DFT results

| crystal | space group | method | remark | net magnetic moment [μB/atom] |
|---|---|---|---|---|
| KZn4AsP2 | R-3m | DFT-r2SCAN | - | 0.00 |
| BiAlTe | R$\bar{3}$m | optB86b-vdW | - | 0.00 |
| CaFe7O12 | Immm | r²SCAN+U | the magnetic order is undecided | 0.00 |
| LaPtAs | P6$_3$/mmc | r²SCAN+rVV10 | - | 0.00 |